RPBE predicts that the (010) surface of Lu3Ru2Ge3 (Cmcm) has a ΔE_ads of undissociated N2 at the RPBE level of -0.44 eV.
RPBE gives the monoclinic CaLaCoNiAl4(001) surface (P2_1/m, No. 11) a ΔE_ads of undissociated N2 at the RPBE level of -0.51 eV.
RPBE gives the (10-14) surface of U2SbTe (R-3m) a ΔE_ads of undissociated N2 at the RPBE level of -0.36 eV.